Calculations on AsCrTi [P-62m] with the learned potential PET-OMATPES (at r2SCAN's structures) yield a MLIP formation energy of -0.741 eV per atom, a MLIP-predicted E(compound) − E(mixture of competing compositions) of -41 meV per atom and a ML-potential pressure P at the DFT lattice parameters of -0.6 GPa.